{"formula": "CsRb2EuF6", "sg": "C2/m, No. 12", "xc": "r²SCAN shifted to the HSE06 gap", "direct absorption onset at α = 1 μm⁻¹ [eV]": 7.13, "calculated excess of the optical onset over the energy gap [eV]": 1.91, "direct absorption onset at α = 10 μm⁻¹ [eV]": 8.16, "α_direct at λ = 589 nm [per μm]": 0.00, "limiting efficiency of a 0.5-micrometre-thick solar cell based on the direct absorption spectrum [%]": 0.0}